InScN2 (P3m1, #156) | PBE (remark: doubtful) | orientationally averaged effective hole mass (harmonic average): 0.585 m₀
Ga2BP3 (P3m1) | PBE | orientationally averaged effective hole mass (harmonic average): 0.232 m₀ | arithmetic mean of the Voigt and Reuss shear moduli: 58.78 GPa | Hill Young's modulus EH: 145.7 GPa | C11: 164.2 GPa | C12: 52.73 GPa
LuInScAlO6 (R3, #146) | BLYP (remark: doubtful) | orientationally averaged effective hole mass (harmonic average): 1.974 m₀
ZrCoBi (F-43m, #216) | PBEsol | orientationally averaged effective hole mass (harmonic average): 1.189 m₀ | arithmetic mean of the Voigt and Reuss shear moduli: 69.42 GPa | Hill Young's modulus EH: 177.6 GPa | C11: 260.6 GPa | C12: 70.39 GPa